DFT results

[MACE-MPA-0 (machine-learned potential)] YScN2 [C2/m]: unit cell volume (16 atoms) = 211.5 Å³